When monoclinic LiTeO2Br [P2_1/m] is calculated with r2SCAN+rVV10, the volume of the unit cell is 170.6 Å³ and the number of formula units Z is 2.
We ran r2SCAN on Y6BiSe3S2 [C2/m] and found that its volume of the unit cell is 583.0 Å³, its number of formula units Z is 2 and its volume per atom is 24.29 Å³.